Co4Ti3Mg in R-3m, (0001) slab by r2SCAN meta-GGA (remark: on the Co side of (0001), N next to Co and Ti, H to Co) => barrier to splitting adsorbed NH3 in r2SCAN 0.50 eV, transition-state energy for splitting NH3 in r2SCAN -0.663 eV
Sc4O in Cmce, (041) slab by r2SCAN meta-GGA (remark: on (041), next to Sc) => barrier to splitting adsorbed NH3 in r2SCAN 0.53 eV, energy of NH3's fragments side by side in r2SCAN -2.84 eV, transition-state energy for splitting NH3 in r2SCAN -0.473 eV